Calculated properties

Within r2SCAN+U, LiLa2Fe2Po2O12 [P3] is found to have an electron eff. mass (ab plane) of 1.1 m_e.